Simulation summary

ordered TiS$_{0.4}$Se$_{1.2}$Te$_{0.4}$ (space group P3m1, #156), ε$_{biax}$ = +2% in the (0001) plane, all other strains zero
functional: LDA
density of states within about 0.4 eV of the Fermi energy: 0.508 states/eV per atom

Ba2 Cu3 Mg1 Sb4 (space group C222, #21)
functional: LDA
density of states within about 0.4 eV of the Fermi energy: 0.174 states/eV per atom

Au1 Rh1 Sn2 (space group P$\bar{3}$m1, #164), Ni dopant on a Rh site, 1 in every 9 substituted
functional: r²SCAN
density of states within about 0.4 eV of the Fermi energy: 0.438 states/eV per atom

O7 Sb2 Sn2 (space group C2/m, #12)
functional: optB88-vdW
density of states within about 0.4 eV of the Fermi energy: 0.181 states/eV per atom

Au2 Co1 Pd3 Sn8 (space group Pm, #6)
functional: r²SCAN
density of states within about 0.4 eV of the Fermi energy: 0.384 states/eV per atom

SrCoGa5 (space group P4/mmm), La substituting for Sr, 1 in 4
functional: r²SCAN
density of states within about 0.4 eV of the Fermi energy: 0.369 states/eV per atom

TaSn4S6Se4 (space group P3m1), Sb substituting for Sn (site 2 of 4), 1 in 12
functional: rVV10
density of states within about 0.4 eV of the Fermi energy: 0.264 states/eV per atom

Al1 Fe5 Ni6 (space group Immm, #71)
functional: HSE03
density of states within about 0.4 eV of the Fermi energy: 0.322 states/eV per atom
spin polarisation in the vicinity of the Fermi level: -31.69 %
largest local magnetic moment (spin contribution): 3.332 Bohr magnetons

Se4 Sn1 Zr1, Ga dopant on a Sn site in a sheet, x_Ga = 16.7%
functional: HSE12s
density of states within about 0.4 eV of the Fermi energy: 0.278 states/eV per atom

Heusler MnFe$_{2}$Al, Pt dopant on an Al site, x_Pt = 25%
functional: OFR2
remark: not the ground state
density of states within about 0.4 eV of the Fermi energy: 1.292 states/eV per atom
spin polarisation in the vicinity of the Fermi level: 8.63 %
M$_{tot}$ per cell: 18.92 Bohr magnetons
largest local magnetic moment (spin contribution): 1.850 Bohr magnetons

Fe2 N1 Ni1 Pt1 (space group P4/mmm, #123), Ru dopant on a Fe site, 1 in every 12 substituted
functional: r²SCAN+rVV10
density of states within about 0.4 eV of the Fermi energy: 0.613 states/eV per atom
spin polarisation in the vicinity of the Fermi level: -59.73 %
M$_{tot}$ per cell: 38.98 Bohr magnetons
largest local magnetic moment (spin contribution): 2.941 Bohr magnetons

Ru2SiGe (space group Fm-3m), 1 + 1 superlattice
functional: LDA
density of states within about 0.4 eV of the Fermi energy: 0.189 states/eV per atom
G$_{H}$: 102.4 GPa
VRH-averaged elastic modulus E: 272.9 GPa
ν$_{VRH}$: 0.333
polycrystalline P-wave velocity: 6.417 km/s
polycrystalline shear wave velocity: 3.213 km/s